First-principles data

[r²SCAN+U] Pu₃K₄RbO₁₂ (I4/m, tetragonal): unit cell volume (Z = 2) = 659.6 Å³
[DFT-HSE06] Sn₃Ga₇ (C2/m, monoclinic): cell volume V = 429.4 Å³, number of formula units Z = 2
[PET-MAD-S 1.6 (machine-learned potential)] Rh₇Zn (Fm3̄m, cubic): cell volume V (Z = 4) = 436.1 Å³, volume per atom = 13.63 Å³
[PBE+D3(BJ)] CdCl₂ (R3̄m, rhombohedral): unit cell volume (hexagonal axes) = 227.1 Å³, number of atoms in the cell = 9
[DFT-r2SCAN] SrSi2 (P4332): volume of the conventional unit cell (12 atoms) = 280.3 Å³
[DFT-r2SCAN] YNaP₂O₇ (P2₁, monoclinic): cell volume V (22 atoms) = 321.4 Å³, volume per atom = 14.61 Å³
[DFT-r2SCAN] CuMn₃Li₂P₃ (Pmmn, orthorhombic): cell volume V = 279.4 Å³, number of atoms in the cell = 18
[LDA+U] Ba3ZrSn2O9 (Cmmm): volume of the conventional unit cell (30 atoms) = 421.2 Å³, volume per atom = 14.04 Å³
[rigid-ion Morse (force field)] TiGeO₄ (P2/c, monoclinic): volume of the unit cell (Z = 2) = 118.5 Å³
[BEEF-vdW] InAg₅ (R32, rhombohedral): unit cell volume (hexagonal axes, Z = 3) = 347.1 Å³, volume per atom = 19.28 Å³
[PET-MAD-S 1.6 (machine-learned potential)] Hg₄SnSe₂Te₃ (Cm, monoclinic): unit cell volume (Z = 2) = 610.4 Å³
[DFT-PBEsol] MoTa₄ (I4/m, tetragonal): volume of the unit cell = 171.5 Å³, number of atoms in the cell = 10